First-principles data

HfMoP2 (P-3m1) by LDA → cell volume V 61.27 Å³, number of atoms in the cell 4, volume per atom 15.32 Å³
C2CsCu (P4/mmm) by SevenNet-l3i5 (machine-learned potential) → cell volume V 113.9 Å³, number of atoms in the cell 4
STi (P6_3/mmc) by LDA → cell volume V (4 atoms) 55.78 Å³
AsGaIn2Sb2 (Imm2) by PET-OMAD-S (machine-learned potential) → cell volume V (Z = 2) 364.5 Å³
AgF (Pm-3m) by GGA-PBEsol → cell volume V (Z = 1) 25.72 Å³
Li2EuSiO4 (P3121) by PBE+U → cell volume V (24 atoms) 280.1 Å³
UAs2 (P4/nmm) by BLYP → cell volume V (6 atoms) 138.9 Å³
In2SiO5 (Pnma) by r²SCAN → cell volume V (32 atoms) 416.6 Å³
Al3GaN3Sb (P3m1) by r²SCAN+rVV10 → cell volume V 115.6 Å³, number of formula units Z 1
Co2Li11N7 (P1) by r²SCAN → cell volume V (20 atoms) 188.0 Å³
Cl2Cs2I4Re (C2/m) by r²SCAN+rVV10 → cell volume V 683.1 Å³, number of formula units Z 2
Zr2BC (Amm2) by r²SCAN → cell volume V (8 atoms) 101.8 Å³
Zr2SnS6 (C2/m) by r²SCAN+D3(BJ) → cell volume V 414.0 Å³, number of atoms in the cell 18, volume per atom 23.00 Å³
Ta3Ti5 (P4/mmm) by PET-MAD-S 1.6 (machine-learned potential) → cell volume V (8 atoms) 139.5 Å³
CuGePS (R3m) by HSE → cell volume V (hexagonal axes) 227.0 Å³, number of formula units Z 3
MgHfTe2IBr (P3m1) by r²SCAN+D4 → cell volume V 189.3 Å³, number of formula units Z 1, volume per atom 31.55 Å³